First-principles data

Calculations on ordered Sr$_{0.75}$Ca$_{0.25}$S (space group Cmmm, #65) with r2SCAN+rVV10 yield a heat capacity at constant volume (50 K) of 12.4 J/(mol K), a heat capacity at constant volume (100 K) of 30.8 J/(mol K), a heat capacity at constant volume (200 K) of 43.6 J/(mol K), a heat capacity at constant volume (298 K) of 46.8 J/(mol K), a heat capacity at constant volume (600 K) of 49.2 J/(mol K) and a heat capacity at constant volume (1000 K) of 49.6 J/(mol K).

With r2SCAN+rVV10, we obtain for diantimony triselenide (Sb2Se3) (space group C2/m, #12) a heat capacity at constant volume (50 K) of 60.5 J/(mol K), a heat capacity at constant volume (100 K) of 98.5 J/(mol K), a heat capacity at constant volume (200 K) of 117.0 J/(mol K), a heat capacity at constant volume (298 K) of 121.0 J/(mol K), a heat capacity at constant volume (600 K) of 124.0 J/(mol K) and a heat capacity at constant volume (1000 K) of 124.5 J/(mol K). As measured, Sb2Se3 (Pnma) has a heat capacity of 127 J/(mol K) (298 K).

With r2SCAN+U, we obtain for La$_{3}$VO$_{5}$(OH)$_{3}$ (space group P2$_{1}$/m, #11) a heat capacity at constant volume (50 K) of 45 J/(mol K), a heat capacity at constant volume (100 K) of 118 J/(mol K), a heat capacity at constant volume (200 K) of 220 J/(mol K), a heat capacity at constant volume (298 K) of 272 J/(mol K), a heat capacity at constant volume (600 K) of 326 J/(mol K) and a heat capacity at constant volume (1000 K) of 344 J/(mol K).

Calculations on Na$_{8}$SnP$_{4}$ (space group Fd-3m, #227) with DFT-r2SCAN yield a heat capacity at constant volume (50 K) of 94 J/(mol K), a heat capacity at constant volume (100 K) of 208 J/(mol K), a heat capacity at constant volume (200 K) of 285 J/(mol K), a heat capacity at constant volume (298 K) of 306 J/(mol K), a heat capacity at constant volume (600 K) of 320 J/(mol K) and a heat capacity at constant volume (1000 K) of 322 J/(mol K).

Calculations on AgP$_{15}$ (space group P-1, #2) with r2SCAN+rVV10 yield a heat capacity at constant volume (50 K) of 70 J/(mol K), a heat capacity at constant volume (100 K) of 152 J/(mol K), a heat capacity at constant volume (200 K) of 278 J/(mol K), a heat capacity at constant volume (298 K) of 334 J/(mol K), a heat capacity at constant volume (600 K) of 381 J/(mol K) and a heat capacity at constant volume (1000 K) of 392 J/(mol K).

Calculations on NaH6TeO6F (space group R3) with r2SCAN+rVV10 yield a heat capacity at constant volume (50 K) of 32 J/(mol K), a heat capacity at constant volume (100 K) of 81 J/(mol K), a heat capacity at constant volume (200 K) of 150 J/(mol K), a heat capacity at constant volume (298 K) of 198 J/(mol K), a heat capacity at constant volume (600 K) of 273 J/(mol K) and a heat capacity at constant volume (1000 K) of 315 J/(mol K).

Calculations on Ge$_{2}$S$_{3}$ (space group Pnma, #62) with r2SCAN+rVV10 yield a heat capacity at constant volume (50 K) of 27.5 J/(mol K), a heat capacity at constant volume (100 K) of 63.5 J/(mol K), a heat capacity at constant volume (200 K) of 101.0 J/(mol K), a heat capacity at constant volume (298 K) of 113.0 J/(mol K), a heat capacity at constant volume (600 K) of 121.5 J/(mol K) and a heat capacity at constant volume (1000 K) of 123.5 J/(mol K).

With r2SCAN+rVV10, we obtain for PbHfS$_{3}$ (space group Pnma, #62) a heat capacity at constant volume (50 K) of 40.0 J/(mol K), a heat capacity at constant volume (100 K) of 74.0 J/(mol K), a heat capacity at constant volume (200 K) of 105.5 J/(mol K), a heat capacity at constant volume (298 K) of 115.5 J/(mol K), a heat capacity at constant volume (600 K) of 122.5 J/(mol K) and a heat capacity at constant volume (1000 K) of 124.0 J/(mol K).

With DFT-r2SCAN, we obtain for ZnBeS2 (space group P3m1) a heat capacity at constant volume (50 K) of 13.6 J/(mol K), a heat capacity at constant volume (100 K) of 36.0 J/(mol K), a heat capacity at constant volume (200 K) of 68.4 J/(mol K), a heat capacity at constant volume (298 K) of 82.8 J/(mol K), a heat capacity at constant volume (600 K) of 94.8 J/(mol K) and a heat capacity at constant volume (1000 K) of 98.0 J/(mol K).

With DFT-r2SCAN, we obtain for barium indium niobate (Ba2InNbO6) (space group Fm-3m, #225) a heat capacity at constant volume (50 K) of 46 J/(mol K), a heat capacity at constant volume (100 K) of 107 J/(mol K), a heat capacity at constant volume (200 K) of 175 J/(mol K), a heat capacity at constant volume (298 K) of 206 J/(mol K), a heat capacity at constant volume (600 K) of 236 J/(mol K) and a heat capacity at constant volume (1000 K) of 244 J/(mol K).

Calculations on RbLiCrO4 (space group P31c) with DFT-r2SCAN yield a heat capacity at constant volume (50 K) of 41.3 J/(mol K), a heat capacity at constant volume (100 K) of 70.0 J/(mol K), a heat capacity at constant volume (200 K) of 107.8 J/(mol K), a heat capacity at constant volume (298 K) of 129.5 J/(mol K), a heat capacity at constant volume (600 K) of 158.2 J/(mol K) and a heat capacity at constant volume (1000 K) of 168.0 J/(mol K).

With DFT-r2SCAN, we obtain for Co$_{8}$Al (space group I4/mmm, #139) a heat capacity at constant volume (50 K) of 28.8 J/(mol K), a heat capacity at constant volume (100 K) of 108.0 J/(mol K), a heat capacity at constant volume (200 K) of 181.8 J/(mol K), a heat capacity at constant volume (298 K) of 203.4 J/(mol K), a heat capacity at constant volume (600 K) of 218.7 J/(mol K) and a heat capacity at constant volume (1000 K) of 222.3 J/(mol K).